First-principles data

formula & space group & case & functional & cubic-to-harmonic force ratio in percent at classical thermal displacements & percent 4-phonon contribution to τ⁻¹ of heat-carrying phonons & Wigner coherence term as a percentage of total κ$_L$ \\
\hline
GaCr$_3$VTe$_8$ & No. 160 & at 600 K & r²SCAN+rVV10 & 28 & 25 & 20 \\
CaZnOS & No. 186 & at 300 K & r²SCAN & 21 & 9 & 2 \\